Cu2HfS4Zn (No. 121) by DFT (r2SCAN) (remark: signs depend on the cell's orientation) => ionic part of the EO coefficient r41 -1.17 pm/V, ionic part of the EO coefficient r63 -0.38 pm/V
Co2Sc5Te (No. 140) by DFT (r2SCAN) => electronic density of states at the Fermi level N(E_F) 0.67 per eV per atom
AgO8ScSe2 (No. 12), n-type carriers by r²SCAN+SOC => largest ratio of power factor to scattering time at room temperature 6.9 ×10¹⁰ W/(m K² s), largest ratio of power factor to scattering time at 600 K 20 ×10¹⁰ W/(m K² s), largest ratio of power factor to scattering time at 900 K 32 ×10¹⁰ W/(m K² s)
AlGd2Ni2 (No. 71) by DFT (r2SCAN) => minimum Ni–Al interatomic distance 2.52 Å, minimum Gd–Ni interatomic distance 2.89 Å